Within r²SCAN+rVV10, SiC (P-6m2) is found to have a density of 3.20 g/cm³ and a cohesive energy of 6.53 eV/atom. Experimentally, SiC (2H wurtzite, P63mc) has a density of 3.2 g/cm³ (single crystal, X-ray density, X-ray diffraction). Experimentally, SiC (3C, F-43m) has a cohesive energy of 1239.9 kJ/mol (298 K, enthalpy of atomisation from thermochemical data).
KFeTi2O6 (#38) was studied in r²SCAN, where its density equals 3.56 g/cm³, its energy above competing phases equals 20 meV/atom and its cohesive energy equals 5.93 eV/atom.
Within GGA-PBE, Zr5SnBi2 (#15) is found to have a density of 8.74 g/cm³, an energy above competing phases of 10 meV/atom, a cohesive energy of 5.32 eV/atom and a states at Fermi level of 0.75 per eV per atom.
TiNiGeSb (#129) was studied in r²SCAN+rVV10, where its density equals 7.69 g/cm³, its energy above competing phases equals 202 meV/atom, its cohesive energy equals 4.54 eV/atom and its states at Fermi level equals 0.79 per eV per atom.
Mn4RuPt3 (I4/mmm) was studied in GGA-PBE, where its density equals 13.31 g/cm³, its energy above competing phases equals 30 meV/atom, its cohesive energy equals 5.20 eV/atom and its states at Fermi level equals 0.54 per eV per atom.
CsCl-type LaAg was studied in r²SCAN, where its density equals 7.37 g/cm³, its energy above competing phases equals 8 meV/atom, its cohesive energy equals 3.66 eV/atom and its states at Fermi level equals 0.75 per eV per atom.
Within r²SCAN, RbBF4 (#125) is found to have a density of 3.09 g/cm³, an energy above competing phases of 31 meV/atom and a cohesive energy of 4.93 eV/atom.
AlOCl (#29) was studied in r²SCAN+D4, where its density equals 2.34 g/cm³ and its energy above competing phases equals 33 meV/atom. Experiment gives AlOCl (Pmmn) a density of 2.6 g/cm³ (powder, X-ray density, X-ray diffraction).
Within r²SCAN+rVV10, MnSnO4 (#30) is found to have a density of 6.32 g/cm³ and a cohesive energy of 4.99 eV/atom.
Cr2Fe3Ge2 (#160) was studied in r²SCAN, where its density equals 7.41 g/cm³, its energy above competing phases equals 83 meV/atom, its cohesive energy equals 4.07 eV/atom and its states at Fermi level equals 0.32 per eV per atom.
Rb2Mg2BiSb (#99) was studied in rev-vdW-DF2, where its density equals 4.41 g/cm³ and its energy above competing phases equals 2 meV/atom.
La(CN)3 (Fm-3m) was studied in r²SCAN+rVV10, where its density equals 1.38 g/cm³, its energy above competing phases equals 624 meV/atom and its cohesive energy equals 6.09 eV/atom.
EuPO3 (P312) was studied in r²SCAN+rVV10, where its density equals 4.93 g/cm³ and its cohesive energy equals 5.76 eV/atom.
Within r²SCAN, CsLiO (I4/mmm) is found to have a density of 3.56 g/cm³ and a cohesive energy of 3.14 eV/atom.
Within r²SCAN, Lu2Mn2FeGaSi4 (P4/mnc) is found to have a density of 7.72 g/cm³, an energy above competing phases of 43 meV/atom, a cohesive energy of 4.65 eV/atom and a states at Fermi level of 0.30 per eV per atom.
La3Re2O10 (#12) was studied in r²SCAN, where its density equals 7.87 g/cm³, its energy above competing phases equals -34 meV/atom and its cohesive energy equals 6.54 eV/atom.